First-principles data

With PBEsol+D3, we obtain for K3RbSeTe4 (space group Imm2) a cell volume V of 1423 Å³, a number of formula units Z of 4 and a volume per atom of 39.54 Å³.

Calculations on fluorite-type LuH2 (space group Fm-3m) with rSCAN yield a cell volume V of 124.2 Å³ and a number of atoms in the cell of 12.

Calculations on LaYNi4Sn2 (space group P-6m2) with r2SCAN yield a cell volume V of 150.7 Å³ and a number of atoms in the cell of 8.

With PBE, we obtain for cubic perovskite CaHfO3 (space group Pm-3m) a cell volume V (5 atoms) of 69.99 Å³.

Calculations on Ag2Al (space group C2/c) with r2SCAN yield a cell volume V of 197.5 Å³ and a number of formula units Z of 4.

Calculations on Sc3Zn2Ga (space group P-3m1) with HSEsol+SOC yield a cell volume V (Z = 1) of 109.1 Å³.

With r2SCAN, we obtain for AcURu2 (space group R-3m) a cell volume V (hexagonal axes) of 293.6 Å³ and a number of atoms in the cell of 12.

Calculations on LaB6 (space group Pm-3m) with rVV10 yield a cell volume V of 72.17 Å³ and a number of formula units Z of 1.

Calculations on hexagonal graphite (C) with rev-vdW-DF2 yield a cell volume V (4 atoms) of 34.95 Å³.

Calculations on YNiSi2 (space group Cmcm) with r2SCAN yield a cell volume V (16 atoms) of 257.9 Å³.

With r2SCAN, we obtain for SrNbO3 (space group R-3c) a cell volume V (hexagonal axes) of 393.6 Å³, a number of formula units Z of 6 and a volume per atom of 13.12 Å³.

Calculations on Al6P5As (space group R3) with PBE yield a cell volume V (hexagonal axes, 36 atoms) of 765.9 Å³.

With r2SCAN, we obtain for ThAl (space group Cmcm) a cell volume V of 216.1 Å³ and a number of formula units Z of 4.

Calculations on Nb3VMo2Si2 (space group Pmm2) with PET-OMat-S (machine-learned potential) yield a cell volume V of 124.2 Å³ and a number of atoms in the cell of 8.

With r2SCAN, we obtain for Ag3Ga6Al (space group P-3m1) a cell volume V (10 atoms) of 171.1 Å³.

With r2SCAN, we obtain for RbIrSbO6 (space group P312) a cell volume V of 152.4 Å³ and a number of atoms in the cell of 9.

Calculations on B4P3Sb (space group P3m1) with WC yield a cell volume V of 106.7 Å³, a number of formula units Z of 1 and a volume per atom of 13.34 Å³.

Calculations on demicheleite-(I) (BiSI) with r2SCAN+rVV10 yield a cell volume V of 372.2 Å³ and a number of atoms in the cell of 12.

With SevenNet-0 (machine-learned potential), we obtain for Mn3PdPt2Ni6 (space group C2/m) a cell volume V (24 atoms) of 300.0 Å³.

With r2SCAN, we obtain for Hf3InN (space group Pmmm) a cell volume V (5 atoms) of 89.91 Å³.

With optB86b-vdW, we obtain for ZrTiTe4 (space group P2/m) a cell volume V of 168.7 Å³ and a number of formula units Z of 1.

With N12, we obtain for Ca2CN2Cl2 (space group C2/m) a cell volume V of 250.0 Å³, a number of formula units Z of 2 and a volume per atom of 17.85 Å³.

With LDA, we obtain for Sr2AgO4 (space group I4/mmm) a cell volume V of 195.4 Å³ and a number of formula units Z of 2.

With r2SCAN+rVV10, we obtain for Lu2HgSiO6 (space group P21/c) a cell volume V (Z = 4) of 513.6 Å³.

With PBE, we obtain for MgIn3 (space group Pm-3m) a cell volume V of 101.5 Å³ and a number of formula units Z of 1.

With PBEsol, we obtain for ZrTiNb2B8 (space group Cmmm) a cell volume V (24 atoms) of 219.9 Å³.

Calculations on TiWAl2Ru2 (space group Imm2) with MACE-MPA-0 (machine-learned potential) yield a cell volume V of 178.0 Å³, a number of formula units Z of 2 and a volume per atom of 14.83 Å³.

Calculations on SrZnInAl2 (space group Imm2) with PET-OMAD-S (machine-learned potential) yield a cell volume V (10 atoms) of 220.7 Å³.

Calculations on cubic spinel CdIn2O4 with PBEsol yield a cell volume V of 776.4 Å³ and a number of atoms in the cell of 56.

With MS1, we obtain for In2AuBi3 (space group Cm) a cell volume V (12 atoms) of 334.2 Å³.

Calculations on PdCo8 (space group I4/mmm) with MEAM (force field) yield a cell volume V of 208.8 Å³ and a number of atoms in the cell of 18.

Calculations on BaAg2Sb4 (space group Fddd) with r2SCAN (remark: doubtful: it relaxed to a cell whose proportions differ from the given one's by over 8%) yield a cell volume V of 1806 Å³ and a number of atoms in the cell of 56.